| formula | symmetry | system | functional | remark | result | observed |
|---|---|---|---|---|---|---|
| Ga3Au4Zr2 | C2/m, No. 12 | - | HSE06 | - | ΔH_f -0.4 eV per atom | - |
| Ni4Fe3 | I4/mmm, No. 139 | - | r²SCAN | - | average formation energy E_f for a vacancy set 1.74 eV | - |
| GaAuBa | P6_3/mmc, No. 194 | - | r²SCAN | - | plasma energy 3.90 eV; Fermi velocity v_F (rms) 5.92 ×10⁵ m/s; ρ_0λ product 21.9 ×10⁻¹⁶ Ω m²; plasma frequency along the direction where it is lowest 2.03 eV; Drude plasma energy (maximum over directions) 4.55 eV; ρ × λ (best axis) 16.9 ×10⁻¹⁶ Ω m² | - |
| Sn2Th | Cmcm, No. 63 | - | r²SCAN | - | maximum ρλ over the transport axes 49.3 ×10⁻¹⁶ Ω m² | - |
| TlMg2Li | Fm-3m, No. 225 | - | r2SCAN+SOC | The undoped crystal's own electrons and holes change the coefficient by 10 μV/K or more up to 10²¹ per cm³ at 300 K, up to 10²¹ at 600 K and up to 10²¹ at 900 K, and the second set's often at heavier doping and lower temperature too. Those values, of which some even have their sign reversed, hang on the overlap, and on giving electrons and holes the same relaxation time. r2SCAN can close a real gap. HSE06 gives these bands no gap | intrinsic carrier concentration at 300 K 1.4e+21 cm^-3; intrinsic carrier concentration at 600 K 1.4e+21 cm^-3; intrinsic carrier concentration at 900 K 1.5e+21 cm^-3 | - |
| PbZnCa | P6_3mc, No. 186 | negative charge carriers (e⁻) | r2SCAN+SOC | The undoped crystal's own electrons and holes change the coefficient by 10 μV/K or more up to 10²¹ per cm³ at 300 K, up to 10²¹ at 600 K and up to 10²¹ at 900 K, and the second set's often at heavier doping and lower temperature too. Those values hang on the overlap, and on giving electrons and holes the same relaxation time. r2SCAN can close a real gap. HSE06 gives these bands no gap | thermopower S with 1e+18 carriers/cm³ at 300 K -30 uV/K; thermopower S with 1e+19 carriers/cm³ at 300 K -31 uV/K; thermopower S with 1e+20 carriers/cm³ at 300 K -32 uV/K; thermopower S with 1e+21 carriers/cm³ at 300 K -28 uV/K | - |
| CrSO4 | Cmcm, No. 63 | - | r2SCAN+U | - | Curie–Weiss θ -18 K | - |
| RbNaMoO4 | P21/m | - | r2SCAN shifted to the HSE06 gap | - | photon energy hν at the 1 per micron onset of direct absorption 6.12 eV; calculated onset–gap separation (E_onset − E_gap) 0.08 eV; photon energy hν at the 10 per micron onset of direct absorption 6.18 eV; 589 nm absorption coefficient due to k-conserving transitions 0.00 per μm; limiting efficiency of a 0.5-micrometre-thick solar cell based on the direct absorption spectrum 0.0 % | - |
| BiIn2As | P-4m2, No. 115 | - | r2SCAN+rVV10 | - | atomic volume 33 Å³/atom | - |
| Au4CuMg | C2/m, No. 12 | - | r²SCAN | - | EFG V_zz (Mg) -0.41 ×10²¹ V/m²; (V_xx − V_yy)/V_zz at the Mg site 0.99; magnitude of C_Q(Mg) 1.97 MHz; highest Mg NQR frequency 0.523 MHz; EFG V_zz (Cu) -1.27 ×10²¹ V/m²; (V_xx − V_yy)/V_zz at the Cu site 0.92 | - |
| Ga2Zn2Au2Ca | R-3m, No. 166 | - | r²SCAN | - | (V_xx − V_yy)/V_zz at the Ga site 0.00; magnitude of C_Q(Ga) 55.5 MHz; highest Ga NQR frequency 27.7 MHz | - |
| RbBO2 | R-3c | - | r²SCAN | - | energy above the convex hull 0.0 meV/atom; cohesive energy per atom 5.60 eV per atom; mass per unit volume 3.30 g/cc | - |
| Ba2Ga4Te5Se3 | Pm | - | r²SCAN | - | ω_max(Γ) of the simulation cell 260.5 cm-1; excess enthalpy over a mechanical mixture of Cccm BaGa2Te4 and Cccm BaGa2Se4 13.60 meV/atom | - |
| Ba2AgAu | P21/m | - | r²SCAN | - | imaginary part of the interband dielectric function at 0.5 eV 51; imaginary part of the interband dielectric function at 0.75 eV 38; imaginary part of the interband dielectric function at 1 eV 29; imaginary part of the interband dielectric function at 1.25 eV 20; imaginary part of the interband dielectric function at 1.5 eV 14; imaginary part of the interband dielectric function at 2 eV 9.0 | - |
| ZnPt4La2As3 | P-4m2, No. 115 | - | r²SCAN | - | maximum ρλ over the transport axes 27.7 ×10⁻¹⁶ Ω m² | - |
| PbMgCa (100) | Pnma, No. 62 | terminated by Ca over Mg | r²SCAN | - | electron work function 2.2 eV | - |
| Zn3CoNb2 | P6_3/mmc, No. 194 | - | r²SCAN | - | g(E_F) 0.64 per eV per atom | - |
| Al2Co4TiTa | P4/mmm, No. 123 | - | PBEsol | - | atomic volume 12 Å³/atom | - |
| Ta7BiO19 | P-6c2, No. 188 | Ta_Bi center | r2SCAN with HSE06 band edges | - | 0–0 transition energy for hole capture starting from charge state +1 3.53 eV; reorganisation energy λ for hole capture by a centre of charge +1 0.70 eV; average phonon energy for hole capture in charge state +1 79 meV; lower-bound Huang-Rhys factor for capture of a hole by the defect with charge +1 8.8; classical hole capture barrier from the configuration coordinate diagram (initial charge +1) 2.86 eV; emission peak energy for radiative hole capture in charge state +1 2.83 eV | - |
| SnIrNi14 | Amm2, No. 38 | - | r²SCAN | - | unsigned on-site spin magnetic moment (Ir, w/ SOC) 0.35 μB; net spin magnetic moment including spin–orbit interaction 9.80 μB per formula unit | - |
| IrLi8O6 | R-3, No. 148 | - | r²SCAN | - | Curie–Weiss θ -7.3 K | - |
| Al7CuZr4 (110) | P2/m, No. 10 | - | r²SCAN | - | γ_surf 2.0 J m⁻² | - |
| ErRu2Si2 | I4/mmm | - | r²SCAN | - | ΔH_f -1.0 eV per atom | - |
| CrNiO4 | C2/m, No. 12 | - | HSE06 | - | maximum absolute site-projected moment within Ni spheres 1.70 μB | CrNiO4 (orthorhombic, Cmcm): ordered moment = 1.28 μB (for Ni, 4.2 K) |